First-principles data

Ba2AgBiO6 (space group C2/m) | DFT (r2SCAN) | mean net atomic charge of Ag from Bader analysis: 1.20 e | mean net atomic charge of Ba from Bader analysis: 1.61 e | mean net atomic charge of Bi from Bader analysis: 2.52 e | mean net atomic charge of O from Bader analysis: -1.16 e
Cs4SnGe3Cl12 (space group Im-3m) | r2SCAN+rVV10 | mean net atomic charge of Cs from Bader analysis: 0.89 e | mean net atomic charge of Sn from Bader analysis: 1.35 e | mean net atomic charge of Ge from Bader analysis: 1.17 e | mean net atomic charge of Cl from Bader analysis: -0.70 e
Ti2RhCu3 (space group Fddd) | DFT (r2SCAN) | mean net atomic charge of Ti from Bader analysis: 1.35 e | mean net atomic charge of Rh from Bader analysis: -1.35 e | mean net atomic charge of Cu from Bader analysis: -0.45 e
C5H5CoN2S2 (space group P2_1/c) | r2SCAN+rVV10 | mean net atomic charge of Co from Bader analysis: 0.83 e | mean net atomic charge of C from Bader analysis: -0.13 e | mean net atomic charge of N from Bader analysis: -1.37 e | mean net atomic charge of H from Bader analysis: 0.13 e | mean net atomic charge of S from Bader analysis: 0.97 e
Fr2GeOS2 (space group C2/m) | r2SCAN+rVV10 | mean net atomic charge of Fr from Bader analysis: 0.83 e | mean net atomic charge of Ge from Bader analysis: 1.83 e | mean net atomic charge of O from Bader analysis: -1.30 e | mean net atomic charge of S from Bader analysis: -1.09 e
HfNbMo4 (space group F-43m) | DFT (r2SCAN) | mean net atomic charge of Hf from Bader analysis: 1.48 e | mean net atomic charge of Nb from Bader analysis: 0.83 e | mean net atomic charge of Mo from Bader analysis: -0.58 e
Sr4N2IF (space group R-3m) | DFT (r2SCAN) | mean net atomic charge of Sr from Bader analysis: 1.44 e | mean net atomic charge of N from Bader analysis: -2.01 e | mean net atomic charge of I from Bader analysis: -0.81 e | mean net atomic charge of F from Bader analysis: -0.91 e
Na2Pb3HfS6 (space group C2/m) | DFT (r2SCAN) | mean net atomic charge of Na from Bader analysis: 0.86 e | mean net atomic charge of Pb from Bader analysis: 1.07 e | mean net atomic charge of Hf from Bader analysis: 2.26 e | mean net atomic charge of S from Bader analysis: -1.20 e
BiHfZrO6 (space group Cmm2) | DFT (r2SCAN) | mean net atomic charge of Bi from Bader analysis: 2.34 e | mean net atomic charge of Hf from Bader analysis: 2.74 e | mean net atomic charge of Zr from Bader analysis: 2.70 e | mean net atomic charge of O from Bader analysis: -1.30 e
LaTa2N4 (space group Cmcm) | DFT (r2SCAN) | mean net atomic charge of La from Bader analysis: 1.86 e | mean net atomic charge of Ta from Bader analysis: 2.45 e | mean net atomic charge of N from Bader analysis: -1.69 e
CsLi2Br2Cl (space group Cmcm) | r2SCAN+rVV10 | mean net atomic charge of Cs from Bader analysis: 0.86 e | mean net atomic charge of Li from Bader analysis: 0.89 e | mean net atomic charge of Br from Bader analysis: -0.86 e | mean net atomic charge of Cl from Bader analysis: -0.91 e
Sc2Pt3Al (space group R-3m) | DFT (r2SCAN) | mean net atomic charge of Sc from Bader analysis: 1.65 e | mean net atomic charge of Pt from Bader analysis: -1.73 e | mean net atomic charge of Al from Bader analysis: 1.89 e
CaPd4Sb2 (space group P4_2/mnm) | DFT (r2SCAN) | mean net atomic charge of Ca from Bader analysis: 1.43 e | mean net atomic charge of Pd from Bader analysis: -0.37 e | mean net atomic charge of Sb from Bader analysis: 0.03 e
VNiPd6 (space group P4/mmm) | DFT (r2SCAN) | mean net atomic charge of V from Bader analysis: 1.31 e | mean net atomic charge of Ni from Bader analysis: 0.41 e | mean net atomic charge of Pd from Bader analysis: -0.29 e
MgBeS2 (space group P-4m2) | DFT (r2SCAN) | mean net atomic charge of Mg from Bader analysis: 1.67 e | mean net atomic charge of Be from Bader analysis: 1.68 e | mean net atomic charge of S from Bader analysis: -1.67 e
RbNiNpS4 (space group P21/m) | DFT (r2SCAN) | mean net atomic charge of Rb from Bader analysis: 0.84 e | mean net atomic charge of Ni from Bader analysis: 0.62 e | mean net atomic charge of Np from Bader analysis: 2.02 e | mean net atomic charge of S from Bader analysis: -0.87 e
BaPt2In5 (space group Immm) | DFT (r2SCAN) | mean net atomic charge of Ba from Bader analysis: 1.30 e | mean net atomic charge of Pt from Bader analysis: -1.38 e | mean net atomic charge of In from Bader analysis: 0.29 e
SrGa2Al4 (space group Cmmm) | DFT (r2SCAN) | mean net atomic charge of Sr from Bader analysis: 1.34 e | mean net atomic charge of Ga from Bader analysis: -1.49 e | mean net atomic charge of Al from Bader analysis: 0.41 e
NbVMo2 (space group Pmma) | DFT (r2SCAN) | mean net atomic charge of Nb from Bader analysis: 0.54 e | mean net atomic charge of V from Bader analysis: 0.66 e | mean net atomic charge of Mo from Bader analysis: -0.60 e
BaYNi10 (space group Pmmm) | DFT (r2SCAN) | mean net atomic charge of Ba from Bader analysis: 1.09 e | mean net atomic charge of Y from Bader analysis: 1.75 e | mean net atomic charge of Ni from Bader analysis: -0.28 e
ZrMoFe4 (space group F-43m) | DFT (r2SCAN) | mean net atomic charge of Zr from Bader analysis: 1.50 e | mean net atomic charge of Mo from Bader analysis: -0.06 e | mean net atomic charge of Fe from Bader analysis: -0.36 e
MoCo5Ga4 (space group P4/mmm) | DFT (r2SCAN) | mean net atomic charge of Mo from Bader analysis: 0.45 e | mean net atomic charge of Co from Bader analysis: -0.32 e | mean net atomic charge of Ga from Bader analysis: 0.29 e
Sr3AtO7 (space group Cm) | DFT (r2SCAN) | mean net atomic charge of Sr from Bader analysis: 1.64 e | mean net atomic charge of At from Bader analysis: 3.29 e | mean net atomic charge of O from Bader analysis: -1.17 e
AgBiFe2O6(O2) (space group P1) | r2SCAN+U | mean net atomic charge of Ag from Bader analysis: 1.15 e | mean net atomic charge of Bi from Bader analysis: 2.06 e | mean net atomic charge of Fe from Bader analysis: 1.92 e | mean net atomic charge of O from Bader analysis: -0.88 e
CrPd9Bi2 (space group P4/mmm) | DFT (r2SCAN) | mean net atomic charge of Cr from Bader analysis: 0.98 e | mean net atomic charge of Pd from Bader analysis: -0.26 e | mean net atomic charge of Bi from Bader analysis: 0.70 e
Cs2WO4 (space group Pnma) | DFT (r2SCAN) | mean net atomic charge of Cs from Bader analysis: 0.89 e | mean net atomic charge of W from Bader analysis: 2.85 e | mean net atomic charge of O from Bader analysis: -1.16 e
GeVSe3 (space group P-1) | r2SCAN+rVV10 | mean net atomic charge of Ge from Bader analysis: 0.75 e | mean net atomic charge of V from Bader analysis: 1.41 e | mean net atomic charge of Se from Bader analysis: -0.72 e
Sc8Co2Ru (space group C2/m) | DFT (r2SCAN) | mean net atomic charge of Sc from Bader analysis: 1.17 e | mean net atomic charge of Co from Bader analysis: -2.98 e | mean net atomic charge of Ru from Bader analysis: -3.42 e
Ca2Rh3Sb (space group R-3m) | DFT (r2SCAN) | mean net atomic charge of Ca from Bader analysis: 1.34 e | mean net atomic charge of Rh from Bader analysis: -0.85 e | mean net atomic charge of Sb from Bader analysis: -0.13 e
Ba2Pt4SnBi3 (space group P-4m2) | r2SCAN+rVV10 | mean net atomic charge of Ba from Bader analysis: 1.31 e | mean net atomic charge of Pt from Bader analysis: -1.02 e | mean net atomic charge of Sn from Bader analysis: 0.45 e | mean net atomic charge of Bi from Bader analysis: 0.34 e
ZrSnS3 (space group Pnma) | r2SCAN+rVV10 | mean net atomic charge of Zr from Bader analysis: 2.19 e | mean net atomic charge of Sn from Bader analysis: 1.10 e | mean net atomic charge of S from Bader analysis: -1.09 e
HgGaPaO5 (space group C2/c) | DFT (r2SCAN) | mean net atomic charge of Hg from Bader analysis: 1.07 e | mean net atomic charge of Ga from Bader analysis: 1.96 e | mean net atomic charge of Pa from Bader analysis: 3.04 e | mean net atomic charge of O from Bader analysis: -1.21 e